HSE06+D3(BJ) gives In3Se4 (#166) (pressurized to 2 GPa) a calculated Eg of 0.00 eV. In the lab, In3Se4 (phase not stated) shows an optical gap of 0.55 eV (approximate, self-doped n-type). r²SCAN+D3(BJ)-ATM predicts that the (10-10) surface plane of Mg3Y3RhPd2 (#189) (19.0 Å thin film) has a calculated Eg of 0.00 eV. PBEsol predicts that KLaO2 (R-3m) (at 2.5 GPa) has a calculated Eg of 3.67 eV. HSE06 gives SrVO3 (#2) a calculated Eg of 3.26 eV. HSE06 predicts that KNa2GaI4 (P2/m) has a calculated Eg of 3.64 eV. TM gives L12 ScAl3 a calculated Eg of 0.00 eV. HSE06 predicts that AgH2F3 (C2/c) has a calculated Eg of 4.32 eV. HSE06 predicts that Ag2Li2TiS4 (#8) has a calculated Eg of 2.65 eV. r²SCAN gives Pb3S2I2 (C2/m) a calculated Eg of 1.80 eV. r²SCAN predicts that WNiRh2 (#139) has a calculated Eg of 0.00 eV. r²SCAN+rVV10 gives NiPd3Te4Se4 (P3m1) a calculated Eg of 0.00 eV. r²SCAN+rVV10 gives C6H5CuN4O2S (P21/c) a calculated Eg of 1.03 eV.